Simulation summary

When ML tungsten diselenide/molybdenum (100) is calculated with r²SCAN+rVV10 with HSE06 band edges (remark: this method failed a lab check: a barrier's change between two contacts, against spectra), the barrier height ΦBn is 0.653 eV and the barrier height ΦBp is 1.097 eV.
We ran r²SCAN with HSE06 band edges on a vanadium nitride contact on zinc telluride (001) (remark: this method failed a lab check: a barrier's change between two contacts on one III–V crystal; this method failed a lab check: a barrier's change between two nitrides or other such compounds on Si or Ge) and found that its barrier height ΦBn is 1.66 eV and its barrier height ΦBp is 0.30 eV.
We ran r²SCAN+rVV10 with HSE06 band edges on P63/mmc AlTi4N3(0001) on Fm-3m CeO2(111) (remark: this method failed a lab check: a barrier's change between two metals on one substrate) and found that its barrier height ΦBn is 0.694 eV and its barrier height ΦBp is 2.78 eV.
When a gold (111) contact on LiRhO2 (0001) is calculated with r²SCAN+rVV10 with HSE06 band edges (remark: this method failed a lab check: a barrier's change between two metals on one substrate), the barrier height ΦBn is 2.21 eV and the barrier height ΦBp is 1.17 eV.
We ran r²SCAN with hybrid band edges on amorphous Al0.5Hf0.5O1.5N0.17 on GaP (remark: a learned potential made the glass; this method failed its lab check) and found that its ΔEc (Al0.5Hf0.5O1.5N0.17 relative to GaP) is 1.646 eV and its ΔEv (barrier for holes) is 1.864 eV.
When ML molybdenum ditelluride/nickel disilicide (110) is calculated with r²SCAN+rVV10 with HSE06 band edges (remark: this method failed a lab check: a barrier's change between two contacts, against spectra), the barrier height ΦBn is 0.797 eV and the barrier height ΦBp is 0.578 eV.
We ran r²SCAN with HSE06 band edges on an YRh contact on AlGaN2 (0001) (remark: this method failed its lab check) and found that its barrier height ΦBn is 1.37 eV and its barrier height ΦBp is 2.82 eV.
When Se substituting for Si at the TiN(001)/Si(001) interface (1.35×10¹⁴ cm⁻²) is calculated with DFT-HSE06 (remark: a lone dopant may differ; an idealized interface; the same calculation in r2SCAN failed its lab check), the electron Schottky barrier height is 0.71 eV and the p-type Schottky barrier height is 0.44 eV.
We ran r²SCAN+rVV10 with HSE06 band edges on a scandium monoselenide (100) contact on cadmium cyanamide (01-12) (remark: this method failed a lab check: a barrier's change between two metals on one substrate) and found that its barrier height ΦBn is 1.06 eV and its barrier height ΦBp is 2.54 eV.
When I4/mmm TiAl3(112) on Cmcm BaPdS2(010) is calculated with r²SCAN+rVV10 with HSE06 band edges (remark: this method failed a lab check: a barrier's change between two metals on one substrate), the barrier height ΦBn is 0.14 eV and the barrier height ΦBp is 1.06 eV.
We ran r²SCAN+rVV10 with HSE06 band edges on a titanium (10-10) contact on silver aluminum telluride (110) (remark: this method failed a lab check: a barrier's change between two metals on one substrate) and found that its barrier height ΦBn is 0.93 eV and its barrier height ΦBp is 1.03 eV.
We ran r²SCAN+rVV10 with HSE06 band edges on a nickel diantimonide (010) contact on SrCu2O2 (100) (remark: this method failed a lab check: a barrier's change between two metals on one substrate) and found that its barrier height ΦBn is 1.55 eV and its barrier height ΦBp is 1.54 eV.